First-principles data

Task: estimate the r²SCAN+rVV10 result for cubic V3Sn(100) deposited on tetragonal CuBS2(101) (remark: this method failed a lab check: work of separation).
Answer: separation work 2.53 J m⁻²

Task: estimate the r2SCAN result for monoclinic AlB12C2 (Cm, #8) (temperature: 300 K).
Answer: percentage ratio of third-order to harmonic forces under classical thermal sampling 12, four-phonon percentage of the total scattering rate of heat-carrying phonons 2 and 100 × κ_C/(κ_P + κ_C) 1

Task: estimate the r²SCAN and HSE06 result for SrZnF6 (P-1).
Answer: ε_inf 3.07, ionic contribution to the dielectric constant 8.85, refraction index 1.75, linear birefringence 0.714, electronic zero-frequency reflectivity R(0) 0.075 and electronic polarizability 10.2 Å³ per formula unit

Q: What does r2SCAN give for trigonal Ag2InO4Y (P-3m1, #164)?
A: The Pugh's ratio B/G is 3.97, the longitudinal sound velocity v_L is 4.99 km/s, the transverse sound velocity is 2.17 km/s, the v_m is 2.45 km/s, the Debye temperature is 291 K and the lower limit of lattice thermal conductivity is 0.83 W m⁻¹ K⁻¹.

Task: estimate the HSE06 result for substitutional F on the Te site (F(Te)) in hexagonal MoTe2 (P-6m2, #187) (2h (1/3, 2/3, z) site with z = 0.08).
Answer: (+/0) donor level above the valence band 0.54 eV and (+/0) donor level below the conduction band 0.74 eV

Task: estimate the r2SCAN result for cubic OPdTi3 (Pm-3m, #221).
Answer: real dielectric function ε_1(633 nm) 0.54 and imaginary part of the dielectric function at 633 nm 19

Q: What does r²SCAN+rVV10 give for MgHgSn2P4 (I-4)?
A: The magnesium phonon band centre is 251 1/cm, the mercury phonon band centre is 60 1/cm, the tin phonon band centre is 135 1/cm and the phosphorus phonon band centre is 281 1/cm.

Task: estimate the r2SCAN result for monoclinic BaCrO6Te (C2, #5) (temperature: 300 K).
Answer: frequency ω at which the normalized cumulative κ_L reaches 50% 56 1/cm and frequency ω at which the normalized cumulative κ_L reaches 90% 181 1/cm